{"formula": "Hg3Au2S4", "sg": "Pban, No. 50", "xc": "DFT-r2SCAN", "unit cell volume (18 atoms) [Å³]": 473.6}
{"formula": "Mg2Ga2Te5", "sg": "P-3m1", "xc": "r2SCAN+rVV10", "volume of the unit cell [Å³]": 266.9, "number of atoms in the cell": 9}
{"formula": "Ag6GeMoS8", "sg": "Pm, No. 6", "xc": "DFT-PBEsol", "unit cell volume [Å³]": 347.9, "number of atoms in the cell": 16}
{"formula": "Cu2Se", "sg": "Pn-3m, No. 224", "xc": "PBEsol+D3", "conventional cell volume [Å³]": 134.3, "number of formula units Z": 2}
{"formula": "GdSiO3", "sg": "P21/c, No. 14", "xc": "DFT-r2SCAN", "conventional cell volume (20 atoms) [Å³]": 310.8}
{"formula": "LaAgTi2O6", "sg": "R32, No. 155", "xc": "DFT-HSE06", "unit-cell volume (hexagonal axes, 30 atoms) [Å³]": 346.8, "volume per atom [Å³]": 11.56}
{"formula": "Ti6InC", "sg": "R-3", "xc": "DFT-r2SCAN", "cell volume V (hexagonal axes) [Å³]": 392.4, "number of formula units Z": 3}
{"formula": "Be3CrO6", "sg": "P-421m, No. 113", "xc": "r2SCAN+rVV10", "conventional cell volume [Å³]": 179.6, "number of formula units Z": 2}
{"formula": "Zr2PdSi2", "sg": "P4/mbm, No. 127", "xc": "SOGGA", "volume of the unit cell [Å³]": 164.7, "number of formula units Z": 2}
{"formula": "Ca2CuH6", "sg": "I4/mmm, No. 139", "xc": "DFT-r2SCAN", "volume of the conventional unit cell [Å³]": 168.8, "number of atoms in the cell": 18, "volume per atom [Å³]": 9.380}
{"formula": "Pb3CdSe4", "sg": "C2/m, No. 12", "xc": "GFN1-xTB (tight binding)", "conventional cell volume [Å³]": 409.6, "number of formula units Z": 2, "volume per atom [Å³]": 25.60}
{"formula": "CuNb3O8", "sg": "P21/c, No. 14", "xc": "DFT-PBEsol", "cell volume V (48 atoms) [Å³]": 546.7}
{"formula": "HfTaWN3", "sg": "Imm2, No. 44", "xc": "SevenNet-0 (machine-learned potential)", "remark": "doubtful: it relaxed to a cell whose proportions differ from the given one's by over 8%", "unit-cell volume (12 atoms) [Å³]": 131.3}
{"formula": "TbSc4S5", "sg": "R-3m, No. 166", "xc": "DFT-r2SCAN", "unit-cell volume (hexagonal axes, 30 atoms) [Å³]": 554.1, "volume per atom [Å³]": 18.47}
{"formula": "KNaAsH", "sg": "P3m1, No. 156", "xc": "DFT (LDA)", "cell volume V [Å³]": 89.15, "number of formula units Z": 1}
{"formula": "InGaAs2", "sg": "P3m1, No. 156", "xc": "RPBE", "unit cell volume [Å³]": 110.2, "number of formula units Z": 1}
{"formula": "YTa2Ru3", "sg": "P4/mmm, No. 123", "xc": "HISS", "cell volume [Å³]": 102.7, "number of formula units Z": 1}
{"formula": "In4PAsSb2", "sg": "P3m1", "xc": "rev-vdW-DF2", "unit cell volume (8 atoms) [Å³]": 257.5}
{"formula": "wurtzite CdTe", "xc": "DFT-PBEsol", "unit-cell volume (4 atoms) [Å³]": 136.9}
{"formula": "CaLa3Pd2Zn4", "sg": "C2, No. 5", "xc": "DFT-PBEsol", "cell volume (20 atoms) [Å³]": 437.3, "volume per atom [Å³]": 21.87}
{"formula": "HfTa2N4", "sg": "Cmcm, No. 63", "xc": "DFT-r2SCAN", "unit cell volume (Z = 4) [Å³]": 310.5, "volume per atom [Å³]": 11.09}
{"formula": "CdHg2ZnS4", "sg": "I-42m", "xc": "DFT-PBEsol", "unit-cell volume [Å³]": 375.6, "number of formula units Z": 2}
{"formula": "Sn3SSe2", "sg": "Cmcm, No. 63", "xc": "PET-MAD-S 1.6 (machine-learned potential)", "volume of the conventional unit cell (24 atoms) [Å³]": 650.0}
{"formula": "Cs4SnGeICl11", "sg": "Cm", "xc": "PET-OMAD-S (machine-learned potential)", "unit cell volume (36 atoms) [Å³]": 1133}